Ba2InTaS6 in P21/c; r²SCAN+rVV10; shortest Ta–S bond length 2.44 Å; shortest In–S bond length 2.60 Å; shortest Ba–S bond length 3.11 Å
Hf3Ge2SiN8 in R3m, No. 160; BEEF-vdW; near-Fermi-level density of states (DOS, window half-width ≈ 0.4 eV) 0.113 states/eV per atom
Mg3Zn8InTe12 in P1, No. 1; HSEsol; calculated Eg^SOC 1.00 eV; mass per unit volume 5.20 g/cm^3; energy above the lowest-energy combination of other phases 48 meV per atom
rutile GeO2 in P42/mnm, Al on Ge's site next to N on O's site; DFT-HSE06; E_bind (energy cost of separating the pair) for Fermi level in the middle of the gap -0.20 eV; E_bind (energy cost of separating the pair) for Fermi level at the conduction band minimum -1.00 eV; E_bind (energy cost of separating the pair) for neutral defects 0.12 eV
SrCu4Si in Cmmm, No. 65; DFT-r2SCAN; Sr 4d PDOS at EF (states/eV/Sr atom) 0.68; Cu 3d PDOS at EF (states/eV/Cu atom) 0.12; Si 3p PDOS at EF (states/eV/Si atom) 0.51
BaSe2 in C2/c, (20-1) surface, ending in Se over Ba; r²SCAN+rVV10; displacement of surface selenium atoms away from the middle of the slab -0.41 Å
amorphous GeTe (atomic ratio Ge:Te = 23:77); r²SCAN+rVV10 (remark: a learned potential made the glass; this method failed its lab check; its conductivities tend to be low); Allen-Feldman thermal conductivity at 100 K 0.118 W/(m·K); Allen-Feldman thermal conductivity at 150 K 0.122 W/(m·K); Allen-Feldman thermal conductivity at 200 K 0.123 W/(m·K); Allen-Feldman thermal conductivity at 250 K 0.124 W/(m·K); Allen-Feldman thermal conductivity at 400 K 0.125 W/(m·K); Allen-Feldman thermal conductivity at 500 K 0.125 W/(m·K)
CaAuAl3 in I4mm, No. 107; DFT-r2SCAN; elastic constant C11 127 GPa; elastic constant C12 36.6 GPa; elastic constant C13 67.1 GPa; elastic constant C33 125 GPa; elastic constant C44 42.7 GPa; elastic constant C66 43.4 GPa